- C15 TaV2 (Fd-3m), Cd substituting for V, 1 in 16: vdW-DF-cx (remark: doubtful: it includes the strain energy of another functional's geometry) energy of substitution 0.98 eV